Task: estimate the r2SCAN with HSE06 band edges result for Co on Mg's site in Cu2MgSiSe3S (space group Cm) (in the growth that favours it most).
Answer: defect formation energy ΔHD,q (q = +1, EF = EV) 0.64 eV, defect formation energy ΔHD,q (q = 0, EF = EV) 0.38 eV, defect formation energy ΔHD,q (q = -1, EF = EV) 1.90 eV and defect formation energy ΔHD,q (q = -2, EF = EV) 4.71 eV

Q: What does r2SCAN with HSE06 band edges give for Si replacing Al in tetragonal aluminum tantalum oxide (AlTaO4) (space group No. 109) (in the growth that favours it most) (remark: further charges may be stable)?
A: The defect formation energy ΔHD,q (q = +1, EF = EV) is -2.22 eV, the defect formation energy ΔHD,q (q = 0, EF = EV) is 1.28 eV and the defect formation energy ΔHD,q (q = -1, EF = EV) is 5.90 eV.

Q: What does r2SCAN+rVV10 with HSE06 band edges give for a vacancy on the Mg sublattice in rhombohedral MgZnTeSe (space group No. 160) (in the growth that favours it most) (remark: further charges may be stable)?
A: The defect formation energy ΔHD,q (q = +2, EF = EV) is 2.38 eV, the defect formation energy ΔHD,q (q = -1, EF = EV) is 2.42 eV and the defect formation energy ΔHD,q (q = -2, EF = EV) is 3.34 eV.

Q: What does r2SCAN with HSE06 band edges give for Cr on Li's site in ferroelectric LiNbO3 (space group R3c) (in the growth that favours it most) (remark: further charges may be stable)?
A: The defect formation energy ΔHD,q (q = +5, EF = EV) is -12.41 eV, the defect formation energy ΔHD,q (q = +4, EF = EV) is -11.10 eV, the defect formation energy ΔHD,q (q = +3, EF = EV) is -9.64 eV and the defect formation energy ΔHD,q (q = +2, EF = EV) is -7.75 eV.

Task: estimate the r2SCAN with HSE06 band edges result for Ni replacing Ca in antiperovskite Ca3SnO (in the growth that favours it most) (remark: further charges may be stable).
Answer: defect formation energy ΔHD,q (q = -1, EF = EV) 2.10 eV and defect formation energy ΔHD,q (q = -2, EF = EV) 2.12 eV